- A15 V3Ge, (100)-oriented surface, a half-occupied layer of V termination above V2Ge: r2SCAN tensile surface stress τ averaged over in-plane directions 2.9 N/m
- Mg2TiO4 (space group P4122): the study of doping limits (r2SCAN, against HSE06's band edges) n-type Fermi-level pinning position below the conduction band edge 0.13 eV, p-type pinning level E_pin − E_VBM 2.19 eV